First-principles data

When a BN/SiH van der Waals heterostructure is calculated with HSE06 with r²SCAN's spin-orbit shift, the calculated energy gap of SiH is 2.91 eV and the calculated energy gap of BN is 5.65 eV.